First-principles data

formula & theory & ΔE$_{v}$ (film relative to the substrate) [eV] & ΔE$_{c}$ (film relative to the substrate) [eV] \\
\hline
F-43m AlP(110) on P4/nmm Ba2OTe(001) & r2SCAN+rVV10 with HSE06 band edges & -0.816 & -0.966 \\
orthorhombic SrBi$_{2}$Ta$_{2}$O$_{9}$(100)/stannite-type Ag$_{2}$ZnSnS$_{4}$(001) junction & r2SCAN+rVV10 with HSE06 band edges & -2.63 & -0.22 \\